ZrTiN2 [P-6m2] by rSCAN -> conventional cell volume (4 atoms) 43.04 Å³, volume per atom 10.76 Å³
orthorhombic PtNbGe [Pnma, orthorhombic] by PBE -> volume of the conventional unit cell (Z = 4) 195.6 Å³
orthorhombic GaInB2Sb4 [Amm2, orthorhombic] by PET-MAD-S 1.6 (machine-learned potential) -> unit cell volume (16 atoms) 389.8 Å³
orthorhombic HgB4O7 (mercury tetraborate) [Cmcm, orthorhombic] by SevenNet-0 (machine-learned potential) -> volume of the unit cell (Z = 4) 411.8 Å³
rhombohedral Al3ScInN5 [R3m, rhombohedral] by PET-MAD-S 1.6 (machine-learned potential) -> volume of the conventional unit cell (hexagonal axes) 366.5 Å³, number of formula units Z 3, volume per atom 12.22 Å³
rhombohedral MgCaAsI [R-3m, rhombohedral] by rVV10 -> unit cell volume (hexagonal axes, 24 atoms) 713.9 Å³
cubic Au7Ge [Fm-3m, cubic] by MS-B86bl -> cell volume V 549.6 Å³, number of formula units Z 4
FeSi-type ruthenium monosilicide by PBE -> cell volume (8 atoms) 106.5 Å³, volume per atom 13.31 Å³
tetragonal TiBa3O5 [I4/mcm, tetragonal] by LDA (remark: doubtful) -> volume of the unit cell (Z = 4) 594.1 Å³
orthorhombic Hf2CaN3 [Immm, orthorhombic] by r²SCAN+rVV10 -> unit cell volume 146.2 Å³, number of atoms in the cell 12, volume per atom 12.18 Å³
rhombohedral Be11Pd2 [R3m, rhombohedral] by r²SCAN -> unit cell volume (hexagonal axes, 39 atoms) 348.3 Å³, volume per atom 8.930 Å³
SrC2-II [C2/c] by r²SCAN -> unit cell volume (12 atoms) 231.1 Å³
cubic NiIn2S4 (nickel indium sulfide) [Fd-3m, cubic] by PET-OMat-S (machine-learned potential) -> unit cell volume 1172 Å³, number of atoms in the cell 56, volume per atom 20.93 Å³
monoclinic Ir5Mn [P2/m, monoclinic] by r²SCAN -> unit-cell volume (Z = 1) 84.36 Å³, volume per atom 14.06 Å³
hexagonal Rh2EuSi [P63/mmc, hexagonal] by PBE+U -> unit cell volume (Z = 6) 426.0 Å³
triclinic V4SrO10 [P-1, triclinic] by r²SCAN -> cell volume V 383.1 Å³, number of formula units Z 2
tetragonal ZnCu2Au [P4/mmm, tetragonal] by rMS-RPBEl -> volume of the unit cell (4 atoms) 53.92 Å³
cubic perovskite strontium metasilicate by rigid-ion Morse (force field) -> unit cell volume (5 atoms) 52.28 Å³
monoclinic Mn3(PO4)2 (manganese(II) phosphate) [P21/c, monoclinic] by r²SCAN+U -> volume of the unit cell 321.1 Å³, number of atoms in the cell 26
orthorhombic NiVAs [Pnma, orthorhombic] by SevenNet-0 (machine-learned potential) -> unit cell volume 157.4 Å³, number of atoms in the cell 12, volume per atom 13.11 Å³
Pd5Pb4 [P-3m1] by r²SCAN+rVV10 -> conventional cell volume (9 atoms) 186.8 Å³
monoclinic RuAlO4 [C2/m, monoclinic] by r²SCAN+rVV10 -> conventional cell volume (Z = 4) 231.6 Å³
Ca2H3Br [P-3m1] by MACE-MPA-0 (machine-learned potential) -> volume of the unit cell (Z = 1) 91.49 Å³
monoclinic SrV2P4O8 [C2/m, monoclinic] by r²SCAN+U -> unit-cell volume 467.7 Å³, number of formula units Z 2, volume per atom 15.59 Å³
orthorhombic W3Y2Si4 [Pnma, orthorhombic] by r²SCAN -> volume of the conventional unit cell 600.8 Å³, number of atoms in the cell 36
tetragonal Ga2MgSiN4 [I-42m, tetragonal] by PET-OMat-S (machine-learned potential) -> cell volume 180.4 Å³, number of formula units Z 2, volume per atom 11.27 Å³
triclinic AlGaCdSeS2Te [P1, triclinic] by rVV10 -> unit cell volume 186.2 Å³, number of formula units Z 1, volume per atom 26.60 Å³
orthorhombic Pt3Cu2La [Cmmm, orthorhombic] by BEEF-vdW -> unit cell volume 217.5 Å³, number of formula units Z 2
K3SeH [Pm-3m] by mBEEF -> conventional cell volume (Z = 1) 140.3 Å³
Ga2Al7 [Cmmm] by r²SCAN -> cell volume (Z = 2) 292.7 Å³
zinc-blende ZnS by PBE -> cell volume V 161.4 Å³, number of atoms in the cell 8
tetragonal Al2PAs [P-4m2, tetragonal] by r²SCAN -> unit cell volume 86.52 Å³, number of formula units Z 1